compound & symmetry & functional & result \\
\hline
Pd$_3$PtZn$_4$ & Pmmm & DFT (r2SCAN) & Pd 4d projected DOS at the Fermi level (states/eV per Pd atom) 0.17; Pt 5d projected DOS at the Fermi level (states/eV per Pt atom) 0.22; Zn 3d projected DOS at the Fermi level (states/eV per Zn atom) 0.007 \\
Ti2ZnN & Cmcm & DFT (r2SCAN) & Ti 3d projected DOS at the Fermi level (states/eV per Ti atom) 0.91; Zn 3d projected DOS at the Fermi level (states/eV per Zn atom) 0.020; N 2p projected DOS at the Fermi level (states/eV per N atom) 0.047 \\
YMg$_4$Zn$_2$ & Cmmm & DFT (r2SCAN) & Y 4d projected DOS at the Fermi level (states/eV per Y atom) 1.09; Zn 3d projected DOS at the Fermi level (states/eV per Zn atom) 0.008 \\
AlCrGeO$_6$ & P4$_2$nm & r2SCAN+U & Al 3p projected DOS at the Fermi level (states/eV per Al atom) 0.009; Cr 3d projected DOS at the Fermi level (states/eV per Cr atom) 0.28; Ge 4s projected DOS at the Fermi level (states/eV per Ge atom) 0.001; Ge 4p projected DOS at the Fermi level (states/eV per Ge atom) 0.008; O 2p projected DOS at the Fermi level (states/eV per O atom) 0.070 \\
ScMg$_3$Zn$_8$ & R3m & DFT (r2SCAN) & Sc 3d projected DOS at the Fermi level (states/eV per Sc atom) 1.21; Zn 3d projected DOS at the Fermi level (states/eV per Zn atom) 0.009 \\
CuAg$_2$ & I4/mmm & DFT (r2SCAN) & Cu 3d projected DOS at the Fermi level (states/eV per Cu atom) 0.088; Ag 4d projected DOS at the Fermi level (states/eV per Ag atom) 0.041 \\
SrRh(BO3)2 & R-3 & DFT (r2SCAN) & Sr 4d projected DOS at the Fermi level (states/eV per Sr atom) 0.039; Rh 4d projected DOS at the Fermi level (states/eV per Rh atom) 1.80; B 2p projected DOS at the Fermi level (states/eV per B atom) 0.035; O 2p projected DOS at the Fermi level (states/eV per O atom) 0.22 \\
Ba$_{12}$Ga$_3$O$_4$ & Im-3 & r2SCAN+rVV10 & Ba 5d projected DOS at the Fermi level (states/eV per Ba atom) 0.32; Ga 4s projected DOS at the Fermi level (states/eV per Ga atom) 0.008; Ga 4p projected DOS at the Fermi level (states/eV per Ga atom) 1.20; O 2p projected DOS at the Fermi level (states/eV per O atom) 0.011 \\